Simulation summary

Q: What does r²SCAN+rVV10 with HSE06 band edges give for a mercury vacancy defect in HgInAsSe (No. 160) (remark: further charges may be stable)?
A: The unpaired-spin count for q = -1 is 1.

Q: What does r²SCAN+rVV10 with HSE06 band edges give for Eu on Zn's site in ZnSnSb2 (I-42d)?
A: The unpaired-spin count for q = 0 is 7.

Task: estimate the r²SCAN with HSE06 band edges result for magnesium incorporated on the yttrium sublattice in Y3ONS2 (No. 12) (Wyck. 4i, x/a = 0.2, y/b = 0, z/c = 0.67) (remark: further charges may be stable).
Answer: unpaired-spin count for q = 0 1 and unpaired-spin count for q = -1 0.00

Q: What does r²SCAN+rVV10 with HSE06 band edges give for Mg on Ge's site in Cu2MgGeTe4 (I-42m) (remark: further charges may be stable)?
A: The unpaired-spin count for q = -1 is 1 and the unpaired-spin count for q = -2 is 0.00.

Q: What does r²SCAN with HSE06 band edges give for a tin vacancy defect in alpha-PbO2-type tin(IV) oxide?
A: The unpaired-spin count for q = +2 is 0.00, the unpaired-spin count for q = +1 is 1, the unpaired-spin count for q = 0 is 0.00, the unpaired-spin count for q = -3 is 1 and the unpaired-spin count for q = -4 is 0.00.

Task: estimate the r²SCAN with HSE06 band edges result for magnesium incorporated on the aluminum sublattice in ordered Ga0.25Al0.75P (No. 215) (remark: further charges may be stable).
Answer: unpaired-spin count for q = 0 1 and unpaired-spin count for q = -1 0.00

Task: estimate the r²SCAN with HSE06 band edges result for a nitrogen vacancy defect in Mg4ZrN4 (No. 2) (Wyck. 2i, x/a = 0.02, y/b = 0.32, z/c = 0.88) (remark: further charges may be stable).
Answer: unpaired-spin count for q = +3 0.00, unpaired-spin count for q = +2 1 and unpaired-spin count for q = +1 0.00

Q: What does r²SCAN with HSE06 band edges give for an oxygen interstitial in Cs3IO5 (No. 63)?
A: The unpaired-spin count for q = +1 is 1, the unpaired-spin count for q = 0 is 0.00, the unpaired-spin count for q = -1 is 1 and the unpaired-spin count for q = -2 is 0.00.

Task: estimate the r²SCAN+rVV10 with HSE06 band edges result for antisite arsenic on the selenium sublattice in AgGa2AsSe2 (No. 119) (remark: further charges may be stable).
Answer: unpaired-spin count for q = 0 1 and unpaired-spin count for q = -1 0.00

Q: What does r²SCAN with HSE06 band edges give for Cl on O's site in Sc2(SeO3)2(SeO4) (P21/c) (site 4e at 0.23 0.53 0.48)?
A: The unpaired-spin count for q = +1 is 0.00, the unpaired-spin count for q = 0 is 1 and the unpaired-spin count for q = -1 is 0.00.

Q: What does r²SCAN with HSE06 band edges give for a silver vacancy defect in disilver dimolybdate (Ag2Mo2O7) (No. 2) (Wyck. 2i, x/a = 0.21, y/b = 0.21, z/c = 0.23) (remark: further charges may be stable)?
A: The unpaired-spin count for q = 0 is 1 and the unpaired-spin count for q = -1 is 0.00.

Q: What does r²SCAN with HSE06 band edges give for gallium incorporated on the germanium sublattice in dicalcium germanide (Ca2Ge) (No. 62)?
A: The unpaired-spin count for q = 0 is 1 and the unpaired-spin count for q = -1 is 0.00.

Q: What does r²SCAN with HSE06 band edges give for interstitial Ba in BaAg2O2 (I41/amd) (remark: further charges may be stable)?
A: The unpaired-spin count for q = +2 is 0.00, the unpaired-spin count for q = +1 is 1 and the unpaired-spin count for q = 0 is 0.00.

Q: What does r²SCAN+rVV10 with HSE06 band edges give for beryllium incorporated on the boron sublattice in BaB2Se4 (No. 9) (Wyck. 4a, frac. coords. 0.08 0.48 0.91) (remark: further charges may be stable)?
A: The unpaired-spin count for q = 0 is 1 and the unpaired-spin count for q = -1 is 0.00.

Task: estimate the r²SCAN with HSE06 band edges result for cadmium incorporated on the silicon sublattice in quartz (silicon(IV) oxide) (No. 154) (remark: further charges may be stable).
Answer: unpaired-spin count for q = 0 2, unpaired-spin count for q = -1 1 and unpaired-spin count for q = -2 0.00

Q: What does r²SCAN with HSE06 band edges give for a platinum vacancy defect in Ca2PtSnO6 (No. 14) (remark: further charges may be stable)?
A: The unpaired-spin count for q = +2 is 0.00, the unpaired-spin count for q = 0 is 0.00, the unpaired-spin count for q = -3 is 1 and the unpaired-spin count for q = -4 is 0.00.

Task: estimate the r²SCAN+rVV10 with HSE06 band edges result for lithium incorporated on the beryllium sublattice in α-beryllium dichloride (No. 72) (remark: further charges may be stable).
Answer: unpaired-spin count for q = 0 1 and unpaired-spin count for q = -1 0.00

Q: What does r²SCAN+rVV10 with HSE06 band edges give for a sulfur vacancy defect in ordered CuInTe1.5S0.5 (No. 5)?
A: The unpaired-spin count for q = 0 is 0.00 and the unpaired-spin count for q = -1 is 1.

Q: What does r²SCAN with HSE06 band edges give for a barium vacancy defect in barium yttrium tantalate (Ba2YTaO6) (No. 225) (remark: further charges may be stable; The perfect crystal gains by a distortion that a defect or a carrier set off in another calculation, so it is probably unstable at 0 K, and these numbers are for the undistorted form)?
A: The unpaired-spin count for q = +2 is 0.00, the unpaired-spin count for q = -1 is 1 and the unpaired-spin count for q = -2 is 0.00.

Task: estimate the r²SCAN with HSE06 band edges result for chlorine incorporated on the oxygen sublattice in CaLu2O4 (No. 62) (Wyckoff 4c, x = 0.08, y = 0.25, z = 0.58) (remark: further charges may be stable).
Answer: unpaired-spin count for q = +1 0.00 and unpaired-spin count for q = 0 1

Task: estimate the r²SCAN+rVV10 with HSE06 band edges result for oxygen incorporated on the selenium sublattice in B3 magnesium selenide.
Answer: unpaired-spin count for q = +1 1 and unpaired-spin count for q = 0 0.00

Task: estimate the r²SCAN with HSE06 band edges result for zirconium incorporated on the lanthanum sublattice in fergusonite lanthanum orthoniobate (remark: further charges may be stable).
Answer: unpaired-spin count for q = +1 0.00 and unpaired-spin count for q = 0 1

Q: What does r²SCAN with HSE06 band edges give for chromium incorporated on the hafnium sublattice in Hf3GeO8 (No. 215)?
A: The unpaired-spin count for q = +2 is 0.00, the unpaired-spin count for q = +1 is 1, the unpaired-spin count for q = 0 is 2, the unpaired-spin count for q = -1 is 3, the unpaired-spin count for q = -2 is 4 and the unpaired-spin count for q = -4 is 4.

Q: What does r²SCAN with HSE06 band edges give for nitrogen incorporated on the oxygen sublattice in LaV3O9 (No. 11) (4f position, fractional coordinates 0.39, 0.59, 0.56) (remark: further charges may be stable)?
A: The unpaired-spin count for q = +3 is 0.00, the unpaired-spin count for q = +2 is 1, the unpaired-spin count for q = +1 is 0.00 and the unpaired-spin count for q = -1 is 0.00.

Task: estimate the r²SCAN with HSE06 band edges result for an interstitial hydrogen atom in AgAlGe2O6 (No. 15).
Answer: unpaired-spin count for q = +1 0.00, unpaired-spin count for q = 0 1 and unpaired-spin count for q = -1 0.00

Q: What does r²SCAN with HSE06 band edges give for B vacancy in NdB3O6 (C2/c) (site 4e at 0 0.78 0.25)?
A: The unpaired-spin count for q = +3 is 0.00, the unpaired-spin count for q = +2 is 1, the unpaired-spin count for q = +1 is 0.00, the unpaired-spin count for q = -2 is 1 and the unpaired-spin count for q = -3 is 0.00.

Q: What does r²SCAN with HSE06 band edges give for Sb vacancy in Sr3Ga3SbSi2O14 (P321)?
A: The unpaired-spin count for q = +1 is 2, the unpaired-spin count for q = 0 is 1, the unpaired-spin count for q = -1 is 0.00, the unpaired-spin count for q = -2 is 1, the unpaired-spin count for q = -3 is 0.00 and the unpaired-spin count for q = -4 is 1.

Task: estimate the r²SCAN+rVV10 with HSE06 band edges result for interstitial Li in beta-V2O5 (P21/m) (remark: further charges may be stable).
Answer: unpaired-spin count for q = +1 0.00 and unpaired-spin count for q = 0 1

Task: estimate the r²SCAN+rVV10 with HSE06 band edges result for a cadmium vacancy defect in zincblende cadmium(II) selenide (No. 216).
Answer: unpaired-spin count for q = -1 1 and unpaired-spin count for q = -2 0.00

Q: What does r²SCAN with HSE06 band edges give for F on O's site in double perovskite Ba2MgWO6 (Fm-3m) (remark: further charges may be stable)?
A: The unpaired-spin count for q = +1 is 0.00 and the unpaired-spin count for q = 0 is 1.

Task: estimate the r²SCAN+rVV10 with HSE06 band edges result for a magnesium vacancy defect in ordered Mg0.5Cd0.5Te0.75Se0.25 (No. 5) (remark: further charges may be stable).
Answer: unpaired-spin count for q = +2 0.00, unpaired-spin count for q = 0 0.00, unpaired-spin count for q = -1 1 and unpaired-spin count for q = -2 0.00

Task: estimate the r²SCAN with HSE06 band edges result for Ba on Bi's site in BaBi2B4O10 (P21/c) (site 4e at 0.27 0.65 0.63) (remark: further charges may be stable).
Answer: unpaired-spin count for q = 0 1 and unpaired-spin count for q = -1 0.00